Computed values

compound  space group  case  method  remark  result
C2/c Ta6S (10-1)/Fd-3m Si (110)  -  -  r2SCAN+rVV10  this method failed a lab check: work of separation  work of separation 3.27 J/m²
Ag1 S1 Sc1 Se1  R3m, No. 160  free carriers (electrons)  HSE06+SOC  -  Seebeck coefficient at 600 K (doping 1e+18 per cm³) -682 μV/K; Seebeck coefficient at 600 K (doping 1e+19 per cm³) -484 μV/K; Seebeck coefficient at 600 K (doping 1e+20 per cm³) -288 μV/K; Seebeck coefficient at 600 K (doping 1e+21 per cm³) -115 μV/K
Li1 Pa1 S4 Y1  Imma, No. 74  -  r2SCAN+rVV10  -  magnetisation 0.066 T
Br2 Cl1 Cu2 Tl1  Cmcm, No. 63  -  r2SCAN+rVV10  -  mean electron effective mass 0.63 m_e
K2MgMo2O8·2H2O  P-1  -  r2SCAN meta-GGA  without LO-TO splitting  highest zone-center phonon frequency 3425 cm-1
Ag1 Ni2 Y6  Immm, No. 71  -  r2SCAN meta-GGA  -  permittivity at 633 nm (ε1) -5.4; permittivity at 633 nm (ε2) 18
cobalt pyroborate (Co2B2O5)  P-1, No. 2  (01-1) face, O-terminated, with Co beneath, from the bulk band edges  HSE06 hybrid DFT  -  surface ionization energy 6.95 eV
amorphous Bi58Nb35Ti7 oxide  -  -  r2SCAN+rVV10  a learned potential made the glass  harmonic heat capacity (100 K) 0.151 J/(g K); harmonic heat capacity (150 K) 0.208 J/(g K); harmonic heat capacity (200 K) 0.251 J/(g K); harmonic heat capacity (250 K) 0.282 J/(g K); harmonic heat capacity (300 K) 0.305 J/(g K); harmonic heat capacity (400 K) 0.333 J/(g K)
Cu3 S3 Sc1  R-3, No. 148  free carriers (electrons)  r2SCAN+SOC  The undoped crystal's own electrons and holes change the coefficient by 10 μV/K or more up to 10¹⁸ per cm³ at 900 K, and the second set's often at heavier doping and lower temperature too. Those values hang on the gap, and on giving electrons and holes the same relaxation time. r2SCAN usually makes a gap too narrow. HSE06 gives these bands a gap of 1.95 eV  Seebeck coefficient at 600 K (doping 1e+18 per cm³) -721 μV/K; Seebeck coefficient at 600 K (doping 1e+19 per cm³) -523 μV/K; Seebeck coefficient at 600 K (doping 1e+20 per cm³) -326 μV/K; Seebeck coefficient at 600 K (doping 1e+21 per cm³) -145 μV/K
Ba2Zn4GaSi3  P-4m2  -  r2SCAN meta-GGA  -  states at the Fermi level 0.26 per eV per atom
Mo3 N2  R-3m, No. 166  -  r2SCAN meta-GGA  -  shear modulus 155 GPa; Young's modulus 404 GPa
Ba1 Br6 Pb1 Sr1  P-31c, No. 163  -  r2SCAN+rVV10  -  quadrupole coupling size (Br) 74.8 MHz; highest NQR line (Br) 43.2 MHz